DFT results

Formula & Symmetry & System & Method & Remark & Result & experiment \\
\hline
Na3Ca2TaO6(001) & Fddd & slab thickness = 4.9 Å & PBEsol & - & surface ionization potential (IP) 3.53 eV & - \\
GaAl3P4 & P-43m & Ga 2p, reference: gallium, in space group 64 & r2SCAN & - & binding energy below the valence band edge 1116.19 eV; BE shift -0.21 eV; initial-state contribution to the core-level shift -0.94 eV; final-state screening contribution to the chemical shift 0.73 eV & - \\
ZrIr4Sn6(001) & I-42m & slab thickness = 9.6 Å & PBEsol & - & surface energy σ 1.11 J m⁻² & - \\
La2MgSnC & P4/mmm & - & r2SCAN & - & N(EF) with SOC 0.15 per eV per atom & - \\
C12H10CoKN10 & C2/c & - & r2SCAN+rVV10 & - & elastic tensor component C46 0.2 GPa & - \\
NbRu6Al5 & Immm & - & r2SCAN & - & reflectivity for light of wavelength 450 nm 46 %; reflectivity for light of wavelength 550 nm 38 %; reflectivity for light of wavelength 633 nm 36 %; reflectivity for light of wavelength 650 nm 36 % & - \\
triberyllium dinitride (Be3N2) & P63/mmc & - & r2SCAN & - & ΔE_hull 31 meV per atom; cohesive energy (E_coh) 5.38 eV per atom; theoretical density 2.70 g/cm^3 & density 2.71 g/cm³ (β, hexagonal, theoretical density) \\
ZnIn2Te2S2 & P1 & - & r2SCAN & signs depend on the cell's orientation & SHG coefficient d14 49.2 pm/V; SHG coefficient d23 -15.7 pm/V; SHG coefficient d33 -14.4 pm/V; SHG coefficient d16 8.09 pm/V; SHG coefficient d12 7.40 pm/V; SHG coefficient d32 -6.59 pm/V & - \\
HgCd4S5 & R3m & point defect Cu_Hg & r2SCAN, against HSE06's band edges & - & acceptor CTL w.r.t. VBM 0.92 eV; trap depth of the deepest defect level, relative to the nearest band edge 0.59 eV & - \\
CrB-type ThCo & - & - & r2SCAN & - & superconducting pairing gap 0.073 meV; London length λL 44 nm; coherence length 1100 nm; Sommerfeld constant γ including the electron-phonon factor (1 + λ) 4.6 mJ/(K² mol of formula units); D(EF) including both spins 0.67 per eV per atom; unscreened plasma frequency 5.4 eV & - \\
SrMn2Sb2 & P-3m1 & biaxial ε∥ = -2%, (0001) plane & r2SCAN & not the ground state; doubtful: it relaxed to a cell whose proportions differ from the given one's by over 8% & volume 28.3 Å³/atom & - \\
CsRbSiTeSeS & C2/m & - & r2SCAN+rVV10 shifted to the HSE06 gap & - & refractive index in the long-wavelength limit 2.04; electronic contribution to the dielectric constant 4.14; real refractive index (589 nm) 2.13; double refraction at long wavelengths 0.212; Δn at 589 nm 0.278; Abbe coefficient 15 & - \\